Calculated properties

Calculations on Hf2Ti3P2 (C2/m) with r²SCAN yield an E above hull of 67 meV per atom, a cohesion energy of 5.78 eV atom⁻¹, a DOS(EF) of 0.65 per eV per atom, a bare linear specific-heat coefficient γb of 10.78 mJ/(mol K²), a density of 8.08 g/cm^3 and a SOC-corrected formation energy of -0.991 eV atom⁻¹.
With r²SCAN, we obtain for RuRhInSn (Pmmm) an E above hull of 84 meV per atom, a cohesion energy of 4.61 eV atom⁻¹, a DOS(EF) of 0.40 per eV per atom, a bare linear specific-heat coefficient γb of 3.72 mJ/(mol K²), a density of 11.02 g/cm^3 and a SOC-corrected formation energy of -0.262 eV atom⁻¹.
With r²SCAN, we obtain for Cu3Cr4S8 (R3m) an E above hull of 34 meV per atom, a cohesion energy of 4.08 eV atom⁻¹, a DOS(EF) of 0.35 per eV per atom, a bare linear specific-heat coefficient γb of 12.3 mJ/(mol K²) and a density of 4.26 g/cm^3.
With r²SCAN, we obtain for MgPd2Cu2 (C2/m) an E above hull of 84 meV per atom, a cohesion energy of 3.84 eV atom⁻¹, a DOS(EF) of 0.34 per eV per atom, a bare linear specific-heat coefficient γb of 4.00 mJ/(mol K²) and a density of 8.69 g/cm^3.
Calculations on Ca3Rh2Pt2Ge4 (Immm) with r²SCAN yield an E above hull of 0.0 meV per atom, a cohesion energy of 4.93 eV atom⁻¹, a DOS(EF) of 0.38 per eV per atom, a bare linear specific-heat coefficient γb of 9.9 mJ/(mol K²), a density of 7.71 g/cm^3 and a SOC-corrected formation energy of -0.921 eV atom⁻¹.
With r²SCAN, we obtain for SrMnAl9 (P6_3/mmc) an E above hull of 52 meV per atom, a cohesion energy of 3.55 eV atom⁻¹, a DOS(EF) of 0.38 per eV per atom, a bare linear specific-heat coefficient γb of 9.8 mJ/(mol K²) and a density of 3.19 g/cm^3.
With r²SCAN, we obtain for NiCu6Zn5 (Immm) an E above hull of 29 meV per atom, a cohesion energy of 3.04 eV atom⁻¹, a DOS(EF) of 0.29 per eV per atom, a bare linear specific-heat coefficient γb of 8.2 mJ/(mol K²) and a density of 8.73 g/cm^3.
Calculations on Zr3Pd2Al (P4/mmm) with r²SCAN yield an E above hull of 93 meV per atom, a cohesion energy of 5.36 eV atom⁻¹, a DOS(EF) of 0.91 per eV per atom, a bare linear specific-heat coefficient γb of 12.84 mJ/(mol K²) and a density of 7.69 g/cm^3.
Calculations on V4WAl (Cmmm) with r²SCAN yield an E above hull of 93 meV per atom, a cohesion energy of 5.16 eV atom⁻¹, a DOS(EF) of 0.90 per eV per atom, a bare linear specific-heat coefficient γb of 12.72 mJ/(mol K²), a density of 8.16 g/cm^3 and a SOC-corrected formation energy of -0.115 eV atom⁻¹.
With r²SCAN, we obtain for TiMnPd2 (I4/mmm) an E above hull of 18 meV per atom, a cohesion energy of 4.56 eV atom⁻¹, a DOS(EF) of 0.41 per eV per atom, a bare linear specific-heat coefficient γb of 3.88 mJ/(mol K²) and a density of 8.72 g/cm^3.
Calculations on MgMnPd2 (P4/mmm) with r²SCAN yield an E above hull of 34 meV per atom, a cohesion energy of 3.88 eV atom⁻¹, a DOS(EF) of 0.28 per eV per atom, a bare linear specific-heat coefficient γb of 2.64 mJ/(mol K²) and a density of 7.92 g/cm^3.
Calculations on Ba3Pd8Ag (R3m) with r²SCAN yield an E above hull of 51 meV per atom, a cohesion energy of 3.95 eV atom⁻¹, a DOS(EF) of 0.50 per eV per atom, a bare linear specific-heat coefficient γb of 14.2 mJ/(mol K²) and a density of 9.25 g/cm^3.
With r²SCAN, we obtain for Sc2Ir5ZnSi2 (P4/mbm) an E above hull of 6 meV per atom, a cohesion energy of 6.34 eV atom⁻¹, a DOS(EF) of 0.24 per eV per atom, a bare linear specific-heat coefficient γb of 5.6 mJ/(mol K²), a density of 12.96 g/cm^3 and a SOC-corrected formation energy of -0.875 eV atom⁻¹.
Calculations on PdAgZn4 (Cmmm) with r²SCAN yield an E above hull of 49 meV per atom, a cohesion energy of 2.36 eV atom⁻¹, a DOS(EF) of 0.23 per eV per atom, a bare linear specific-heat coefficient γb of 3.24 mJ/(mol K²) and a density of 9.13 g/cm^3.
With r²SCAN, we obtain for Mn4InC2As (P-6m2) an E above hull of 126 meV per atom, a cohesion energy of 4.24 eV atom⁻¹, a DOS(EF) of 0.16 per eV per atom, a bare linear specific-heat coefficient γb of 2.96 mJ/(mol K²) and a density of 7.42 g/cm^3.
With r²SCAN, we obtain for MnNi5Se (P4/mmm) an E above hull of 147 meV per atom, a cohesion energy of 4.27 eV atom⁻¹, a DOS(EF) of 0.45 per eV per atom, a bare linear specific-heat coefficient γb of 7.35 mJ/(mol K²) and a density of 8.22 g/cm^3.
With r²SCAN, we obtain for Co4Pd2Pt (Cmmm) an E above hull of 102 meV per atom, a cohesion energy of 4.66 eV atom⁻¹, a DOS(EF) of 0.77 per eV per atom, a bare linear specific-heat coefficient γb of 12.74 mJ/(mol K²), a density of 11.78 g/cm^3 and a SOC-corrected formation energy of 0.028 eV atom⁻¹.
Calculations on MgAu4Ga (Cmmm) with r²SCAN yield an E above hull of 58 meV per atom, a cohesion energy of 3.33 eV atom⁻¹, a DOS(EF) of 0.27 per eV per atom, a bare linear specific-heat coefficient γb of 3.72 mJ/(mol K²), a density of 14.23 g/cm^3 and a SOC-corrected formation energy of -0.290 eV atom⁻¹.
Calculations on Ba4SrPt (Cmcm) with r²SCAN yield an E above hull of 35 meV per atom, a cohesion energy of 2.96 eV atom⁻¹, a DOS(EF) of 0.72 per eV per atom, a bare linear specific-heat coefficient γb of 10.20 mJ/(mol K²), a density of 4.20 g/cm^3 and a SOC-corrected formation energy of -0.336 eV atom⁻¹.
Calculations on CaNiSn2 (Cmcm) with r²SCAN yield an E above hull of 7 meV per atom, a cohesion energy of 3.79 eV atom⁻¹, a DOS(EF) of 0.33 per eV per atom, a bare linear specific-heat coefficient γb of 3.12 mJ/(mol K²), a density of 6.43 g/cm^3 and a SOC-corrected formation energy of -0.476 eV atom⁻¹.
Calculations on CoGaSn (F-43m) with r²SCAN yield an E above hull of 127 meV per atom, a cohesion energy of 3.61 eV atom⁻¹, a DOS(EF) of 0.64 per eV per atom, a bare linear specific-heat coefficient γb of 4.53 mJ/(mol K²), a density of 8.09 g/cm^3 and a SOC-corrected formation energy of 0.002 eV atom⁻¹.
Calculations on BaNiGa2 (R-3m) with r²SCAN yield an E above hull of 60 meV per atom, a cohesion energy of 3.52 eV atom⁻¹, a DOS(EF) of 0.76 per eV per atom, a bare linear specific-heat coefficient γb of 7.20 mJ/(mol K²) and a density of 6.15 g/cm^3.
Calculations on Y2Ni4RhGe3 (P-4m2) with r²SCAN yield an E above hull of 70 meV per atom, a cohesion energy of 5.02 eV atom⁻¹, a DOS(EF) of 0.79 per eV per atom, a bare linear specific-heat coefficient γb of 18.7 mJ/(mol K²) and a density of 7.75 g/cm^3.
With r²SCAN, we obtain for Y5PdAg4 (P4/mmm) an E above hull of 9 meV per atom, a cohesion energy of 4.05 eV atom⁻¹, a DOS(EF) of 0.60 per eV per atom, a bare linear specific-heat coefficient γb of 14.2 mJ/(mol K²) and a density of 6.99 g/cm^3.